[r2SCAN] K2Li2PbO4 (space group C2/m), neutral Li interstitial, 27-atom cell: maximum host-atom displacement = 0.249 angstrom
[rVV10] HfSnS₂Te₂ (space group P3̄m1), neutral Hᵢ, cell size N_atoms = 24: maximum host-atom displacement = 0.228 angstrom
[r2SCAN] La3Rh2Pt7 (space group C2/m), neutral Rh interstitial, 36-atom cell: maximum host-atom displacement = 1.364 angstrom